Simulation summary

Crystal, Space group, Theory, Result
chalcopyrite As2CdSi, -, WC, unit cell volume (Z = 4) 379.6 Å³; volume per atom 23.73 Å³
scandium boride Sc4B, "Cmcm, No. 63", DFT-r2SCAN, unit cell volume 413.8 Å³; number of atoms in the cell 20
Ag5BiS3Se, "P2_1, No. 4", r2SCAN+rVV10, unit cell volume 415.6 Å³; number of formula units Z 2; volume per atom 20.78 Å³
actinium copper cobalt oxide Ac2CuCoO6, "C2/m, No. 12", r2SCAN+U, cell volume 243.8 Å³; number of atoms in the cell 20